crystal; space group; system; theory; remark; result
tetragonal Ba2MgGe2O7; P-42_1m, tetragonal; aluminum-for-magnesium substitution, growth conditions giving the lowest defect formation energy; r2SCAN with HSE06 band edges; -; formation energy with the Fermi level at midgap -0.99 eV
tetragonal KCuF2; I-42d, tetragonal; -; rev-vdW-DF2; -; calculated direct gap Eg,dir 0.151 eV
trigonal Ti6O2N; P-31m, trigonal; -; r2SCAN; metallic, and in good metals electrons carry most of the heat; "K/μ 1.99; longitudinal sound velocity 8.19 km/s; transverse wave speed cT 4.49 km/s; average sound velocity 5.01 km/s; Debye temperature 649 K; minimum lattice thermal conductivity κ_min 1.8 W/mK"
monoclinic Pb3S2Cl2; C2/m, monoclinic; -; r2SCAN+rVV10; -; occupied Cl 3p band center relative to the valence band maximum -3.17 eV